First-principles data

Task: estimate the r²SCAN result for the (010) surface of Y₃Ru (#62) (Y-terminated, with YRu beneath).
Answer: direction-averaged surface stress (tensile positive) 1.3 N/m

Q: What does r²SCAN give for Ca₂ZnN₂ (#139)?
A: The energy above the convex hull is 0.0 meV per atom, the E_coh per atom is 3.91 eV atom⁻¹ and the ρ is 3.61 g/cc.

Q: What does r2SCAN+rVV10 with HSE06 band edges give for a rhombohedral CuAlO₂ (01-12)/AgCuS (010) junction?
A: The VBM of the film relative to the substrate is -1.17 eV and the CBM of the film relative to the substrate is 1.20 eV.

Q: What does r²SCAN give for NaLiS (#129)?
A: The average volume per atom is 17.4 Å3/atom.

Q: What does r²SCAN give for Mo₂RuB₂ (#58)?
A: The ruthenium electric field gradient (V_zz) is 6.47 ×10²¹ V/m², the electric field gradient asymmetry η at the ruthenium nucleus is 0.42, the absolute value of the nuclear quadrupole coupling constant of ruthenium is 71.9 MHz and the highest pure quadrupole resonance frequency of ruthenium is 20.9 MHz.

Task: estimate the r²SCAN result for Sc₂ZrSiO₄(AsO₄)₂ (#74).
Answer: formation energy from the elements -2.76 eV atom⁻¹

Task: estimate the r²SCAN result for Ba₂Pd₃As₃ (#71).
Answer: absorptive part ε_2 of the interband dielectric function averaged from 800 to 2500 nm 17

Task: estimate the r²SCAN result for La₂MgNi₉ (#160).
Answer: magnetic moment per atom 0.17 Bohr magnetons per atom

Q: What does r²SCAN give for BaNiZn₂Ga (#123)?
A: The barium electric field gradient (V_zz) is 0.45 ×10²¹ V/m², the electric field gradient asymmetry η at the barium nucleus is 0.00, the absolute value of the nuclear quadrupole coupling constant of barium is 2.59 MHz, the highest pure quadrupole resonance frequency of barium is 1.30 MHz, the nickel electric field gradient (V_zz) is 1.51 ×10²¹ V/m² and the electric field gradient asymmetry η at the nickel nucleus is 0.00.

Task: estimate the GGA-PBEsol result for HfSn₂GeO₈ (#65) (remark: without LO-TO splitting).
Answer: highest-frequency Γ mode without LO–TO splitting 773 cm^-1

Q: What does r²SCAN give for La₃RuAg₂ (#10)?
A: The interband part of Im ε(ω) at a photon energy of 0.5 eV is 69, the interband part of Im ε(ω) at a photon energy of 0.75 eV is 33, the interband part of Im ε(ω) at a photon energy of 1 eV is 21, the interband part of Im ε(ω) at a photon energy of 1.25 eV is 18, the interband part of Im ε(ω) at a photon energy of 1.5 eV is 20 and the interband part of Im ε(ω) at a photon energy of 2 eV is 22.

Q: What does r2SCAN+rVV10 shifted to the HSE06 gap give for Cs₃Ta₂AsS₁₁ (#14)?
A: The long-wavelength limit of the optical refractive index n_∞ is 2.31, the high-frequency dielectric constant ε_∞ is 5.34, the index of refraction at 589 nm is 2.47, the Δn (long-wavelength limit) is 0.215, the optical birefringence at 589 nm is 0.292 and the Abbe's number is 9.5.